With r²SCAN, we obtain for AlCuN4Si2 (I-4, no. 82) a density of 4.29 g/cm³, an energy above competing phases of 86 meV/atom and a cohesive energy of 5.57 eV/atom.